First-principles data

Ti2Pd9Sb [P4/mmm]
functional: r2SCAN meta-GGA
energy above hull: 22 meV/atom
cohesive energy: 4.63 eV/atom
states at Fermi level: 0.40 per eV per atom
unenhanced Sommerfeld coefficient: 11.3 mJ/(mol K²)
density: 10.66 g/cm³
formation energy with spin-orbit coupling: -0.557 eV/atom

VTaGeC [P6<sub>3</sub>mc]
functional: r2SCAN meta-GGA
energy above hull: 22 meV/atom
cohesive energy: 6.55 eV/atom
states at Fermi level: 0.38 per eV per atom
unenhanced Sommerfeld coefficient: 3.60 mJ/(mol K²)
density: 10.12 g/cm³
formation energy with spin-orbit coupling: -0.522 eV/atom

Pt<sub>4</sub>MnSr<sub>2</sub>Ge<sub>3</sub> [P-4m2]
functional: r2SCAN meta-GGA
energy above hull: 42 meV/atom
cohesive energy: 4.96 eV/atom
states at Fermi level: 0.42 per eV per atom
unenhanced Sommerfeld coefficient: 9.9 mJ/(mol K²)
density: 10.34 g/cm³
formation energy with spin-orbit coupling: -0.815 eV/atom

PdSbS [Pca2<sub>1</sub>]
functional: r2SCAN meta-GGA
energy above hull: 29 meV/atom
cohesive energy: 3.62 eV/atom
states at Fermi level: 0.52 per eV per atom
unenhanced Sommerfeld coefficient: 3.66 mJ/(mol K²)
density: 7.09 g/cm³
formation energy with spin-orbit coupling: -0.413 eV/atom

LiPtIn2 [Fm-3m]
functional: r2SCAN meta-GGA
energy above hull: 21 meV/atom
cohesive energy: 3.61 eV/atom
states at Fermi level: 0.23 per eV per atom
unenhanced Sommerfeld coefficient: 2.16 mJ/(mol K²)
density: 10.24 g/cm³
formation energy with spin-orbit coupling: -0.580 eV/atom

YPt4B [P6/mmm]
functional: r2SCAN meta-GGA
energy above hull: 59 meV/atom
cohesive energy: 6.35 eV/atom
states at Fermi level: 0.31 per eV per atom
unenhanced Sommerfeld coefficient: 4.32 mJ/(mol K²)
density: 15.12 g/cm³
formation energy with spin-orbit coupling: -0.812 eV/atom

Am<sub>2</sub>CuKSe<sub>4</sub> [Cmcm]
functional: r2SCAN+rVV10
energy above hull: 0.0 meV/atom
cohesive energy: 4.17 eV/atom
states at Fermi level: 0.64 per eV per atom
unenhanced Sommerfeld coefficient: 12.00 mJ/(mol K²)
density: 7.12 g/cm³
formation energy with spin-orbit coupling: -1.548 eV/atom

Co<sub>7</sub>Ca<sub>2</sub> [R-3m]
functional: r2SCAN meta-GGA
energy above hull: 104 meV/atom
cohesive energy: 4.04 eV/atom
states at Fermi level: 0.50 per eV per atom
unenhanced Sommerfeld coefficient: 10.71 mJ/(mol K²)
density: 6.23 g/cm³

Ba4PdSBr2 [P2/m]
functional: r2SCAN+rVV10
energy above hull: 38 meV/atom
cohesive energy: 4.12 eV/atom
states at Fermi level: 0.53 per eV per atom
unenhanced Sommerfeld coefficient: 10.00 mJ/(mol K²)
density: 4.94 g/cm³

Y5Ir2Ge [I4/mcm]
functional: r2SCAN meta-GGA
energy above hull: 56 meV/atom
cohesive energy: 5.65 eV/atom
states at Fermi level: 0.90 per eV per atom
unenhanced Sommerfeld coefficient: 16.96 mJ/(mol K²)
density: 7.74 g/cm³
formation energy with spin-orbit coupling: -0.802 eV/atom

AuPd<sub>2</sub> [I4/mmm]
functional: r2SCAN meta-GGA
energy above hull: 23 meV/atom
cohesive energy: 3.93 eV/atom
states at Fermi level: 1.20 per eV per atom
unenhanced Sommerfeld coefficient: 8.49 mJ/(mol K²)
density: 14.39 g/cm³
formation energy with spin-orbit coupling: -0.061 eV/atom

AlZn<sub>2</sub>Pd<sub>5</sub> [I4/mmm]
functional: r2SCAN meta-GGA
energy above hull: 40 meV/atom
cohesive energy: 3.99 eV/atom
states at Fermi level: 0.30 per eV per atom
unenhanced Sommerfeld coefficient: 5.68 mJ/(mol K²)
density: 10.07 g/cm³

VCoSe<sub>2</sub> [P-4m2]
functional: r2SCAN+rVV10
energy above hull: 134 meV/atom
cohesive energy: 4.41 eV/atom
states at Fermi level: 0.41 per eV per atom
unenhanced Sommerfeld coefficient: 3.84 mJ/(mol K²)
density: 5.47 g/cm³

Na3NpTi2Te6 [C2/m]
functional: r2SCAN+rVV10
energy above hull: 23 meV/atom
cohesive energy: 3.84 eV/atom
states at Fermi level: 0.09 per eV per atom
unenhanced Sommerfeld coefficient: 2.4 mJ/(mol K²)
density: 5.62 g/cm³
formation energy with spin-orbit coupling: -1.056 eV/atom

Pt<sub>6</sub>CaB<sub>3</sub> [Cm]
functional: r2SCAN meta-GGA
energy above hull: 100 meV/atom
cohesive energy: 5.96 eV/atom
states at Fermi level: 0.29 per eV per atom
unenhanced Sommerfeld coefficient: 6.9 mJ/(mol K²)
density: 14.49 g/cm³
formation energy with spin-orbit coupling: -0.446 eV/atom

Ga<sub>4</sub>Co [Im-3m]
functional: r2SCAN meta-GGA
energy above hull: 69 meV/atom
cohesive energy: 3.30 eV/atom
states at Fermi level: 0.50 per eV per atom
unenhanced Sommerfeld coefficient: 5.90 mJ/(mol K²)
density: 6.73 g/cm³

KV2Br8 [C2/m]
functional: r2SCAN+U+rVV10
energy above hull: 110 meV/atom
states at Fermi level: 0.50 per eV per atom
unenhanced Sommerfeld coefficient: 12.9 mJ/(mol K²)
density: 3.36 g/cm³

ScY<sub>2</sub>La<sub>3</sub>Te<sub>6</sub> [C2/m]
functional: r2SCAN+rVV10
energy above hull: 27 meV/atom
cohesive energy: 5.03 eV/atom
states at Fermi level: 0.66 per eV per atom
unenhanced Sommerfeld coefficient: 18.6 mJ/(mol K²)
density: 6.36 g/cm³
formation energy with spin-orbit coupling: -1.639 eV/atom

V3ZnC2 [P63/mmc]
functional: r2SCAN meta-GGA
energy above hull: 21 meV/atom
cohesive energy: 5.62 eV/atom
states at Fermi level: 0.48 per eV per atom
unenhanced Sommerfeld coefficient: 6.84 mJ/(mol K²)
density: 6.15 g/cm³

NiAg<sub>6</sub>Cl<sub>12</sub> [R-3]
functional: r2SCAN+U+rVV10
energy above hull: 44 meV/atom
states at Fermi level: 0.45 per eV per atom
unenhanced Sommerfeld coefficient: 20.3 mJ/(mol K²)
density: 4.45 g/cm³

Ga<sub>2</sub>MoV<sub>3</sub>C<sub>2</sub> [P3m1]
functional: r2SCAN meta-GGA
energy above hull: 25 meV/atom
cohesive energy: 5.54 eV/atom
states at Fermi level: 0.52 per eV per atom
unenhanced Sommerfeld coefficient: 9.84 mJ/(mol K²)
density: 7.05 g/cm³

PtNi<sub>3</sub>Ca<sub>2</sub> [R-3m]
functional: r2SCAN meta-GGA
energy above hull: 10 meV/atom
cohesive energy: 4.38 eV/atom
states at Fermi level: 0.73 per eV per atom
unenhanced Sommerfeld coefficient: 10.32 mJ/(mol K²)
density: 7.84 g/cm³
formation energy with spin-orbit coupling: -0.408 eV/atom

AlAu<sub>6</sub>Ba<sub>2</sub>Si [Immm]
functional: r2SCAN meta-GGA
energy above hull: 72 meV/atom
cohesive energy: 3.88 eV/atom
states at Fermi level: 0.30 per eV per atom
unenhanced Sommerfeld coefficient: 7.0 mJ/(mol K²)
density: 10.24 g/cm³
formation energy with spin-orbit coupling: -0.581 eV/atom

Ir<sub>6</sub>Ta<sub>7</sub>B<sub>8</sub> [P6/m]
functional: r2SCAN meta-GGA
energy above hull: 68 meV/atom
cohesive energy: 7.75 eV/atom
states at Fermi level: 0.34 per eV per atom
unenhanced Sommerfeld coefficient: 16.6 mJ/(mol K²)
density: 16.67 g/cm³
formation energy with spin-orbit coupling: -0.703 eV/atom

ZnCu<sub>3</sub>F<sub>7</sub> [R3m]
functional: r2SCAN+U
energy above hull: 172 meV/atom
states at Fermi level: 0.34 per eV per atom
unenhanced Sommerfeld coefficient: 8.8 mJ/(mol K²)
density: 4.22 g/cm³

Ga<sub>6</sub>MoHf [P4/mmm]
functional: r2SCAN meta-GGA
energy above hull: 50 meV/atom
cohesive energy: 3.88 eV/atom
states at Fermi level: 0.35 per eV per atom
unenhanced Sommerfeld coefficient: 6.64 mJ/(mol K²)
density: 9.10 g/cm³

Ti3VIr2 [P-3m1]
functional: r2SCAN meta-GGA
energy above hull: 0.0 meV/atom
cohesive energy: 6.30 eV/atom
states at Fermi level: 0.61 per eV per atom
unenhanced Sommerfeld coefficient: 8.64 mJ/(mol K²)
density: 10.87 g/cm³
formation energy with spin-orbit coupling: -0.800 eV/atom

PtV<sub>3</sub>N [C2/m]
functional: r2SCAN meta-GGA
energy above hull: 91 meV/atom
cohesive energy: 5.74 eV/atom
states at Fermi level: 0.76 per eV per atom
unenhanced Sommerfeld coefficient: 8.90 mJ/(mol K²)
density: 10.06 g/cm³
formation energy with spin-orbit coupling: -0.839 eV/atom

Tl2CeOs3O12 [R-3m]
functional: r2SCAN meta-GGA
energy above hull: 97 meV/atom
cohesive energy: 5.14 eV/atom
states at Fermi level: 0.34 per eV per atom
unenhanced Sommerfeld coefficient: 14.6 mJ/(mol K²)
density: 7.75 g/cm³
formation energy with spin-orbit coupling: -1.425 eV/atom

Ti<sub>2</sub>GeN [R-3m]
functional: r2SCAN meta-GGA
energy above hull: 107 meV/atom
cohesive energy: 5.72 eV/atom
states at Fermi level: 0.55 per eV per atom
unenhanced Sommerfeld coefficient: 5.20 mJ/(mol K²)
density: 5.85 g/cm³

Ga<sub>2</sub>InAg<sub>4</sub> [Cmmm]
functional: r2SCAN meta-GGA
energy above hull: 63 meV/atom
cohesive energy: 2.76 eV/atom
states at Fermi level: 0.32 per eV per atom
unenhanced Sommerfeld coefficient: 5.39 mJ/(mol K²)
density: 8.70 g/cm³

AuAlBi [P4/nmm]
functional: r2SCAN meta-GGA
energy above hull: 126 meV/atom
cohesive energy: 3.25 eV/atom
states at Fermi level: 0.35 per eV per atom
unenhanced Sommerfeld coefficient: 2.43 mJ/(mol K²)
density: 10.9 g/cm³
formation energy with spin-orbit coupling: -0.150 eV/atom